Computed values

crystal  space group  theory  lowest zone-center optical phonon frequency (negative if imaginary) [1/cm]
tetragonal Ba2ZrGeO6  P4/mmm, #123  MACE-MPA-0 (machine-learned potential)  -218.1